r²SCAN+rVV10 and r²SCAN run on HfSeS (space group P3m1) finished: Fröhlich α (electrons) = 1.46, electron polaron binding energy Ep = 42 meV, electron effective mass including polaronic renormalisation = 0.83 m_0, hole Fröhlich coupling constant = 1.11, E_bind of the hole polaron = 31 meV, m* (hole polaron) = 0.51 m_0
MS-B86bl run on Tl4Bi3Sb (space group I4/mmm) finished: DOS near EF (about ±0.2 eV) = 0.463 states/eV per atom
HSE12s run on RuO2 (space group P42/mnm) finished: DOS near EF (about ±0.2 eV) = 0.127 states/eV per atom
r²SCAN+rVV10 run on CaPdPO6 (space group P312) (remark: doubtful: the average over energy may be far from the value at the Fermi level itself, and can even change the other way) finished: DOS near EF (about ±0.2 eV) = 0.659 states/eV per atom
r²SCAN+rVV10 run on WO2I2 (space group P4/mmm) finished: ωp = 1.42 eV, √⟨v_F²⟩ = 3.37 ×10⁵ m/s, interconnect figure of merit ρλ = 97.6 ×10⁻¹⁶ Ω m², plasma frequency along the direction where it is lowest = 0.49 eV, ωp,max = 1.70 eV, resistivity scaling figure of merit ρλ for the best axis = 71.6 ×10⁻¹⁶ Ω m²
r2SCAN meta-GGA run on Ta3NbPt intermetallic (space group P21/m) finished: ωp = 4.14 eV, √⟨v_F²⟩ = 4.24 ×10⁵ m/s, interconnect figure of merit ρλ = 13.2 ×10⁻¹⁶ Ω m², plasma frequency along the direction where it is lowest = 3.42 eV, ωp,max = 4.89 eV, resistivity scaling figure of merit ρλ for the best axis = 9.78 ×10⁻¹⁶ Ω m²
optB88-vdW run on TiIrZn2 (space group F-43m), (110) surface, 8.6 Å film (remark: doubtful: it includes the strain energy of another functional's geometry) finished: E_surf = 1.63 J/m²
HSE06+SOC run on GaAs1−xPx (x = 0.0625)/InxGa1−xP (x = 0.4375), (110) orientation, at the in-plane lattice constant of GaAs finished: conduction band offset (In0.4375Ga0.5625P relative to GaAs0.9375P0.0625) = 0.148 eV, valence band offset (GaAs0.9375P0.0625 relative to In0.4375Ga0.5625P) = 0.445 eV, calculated bandgap of GaAs0.9375P0.0625 = 1.349 eV, calculated bandgap of In0.4375Ga0.5625P = 1.942 eV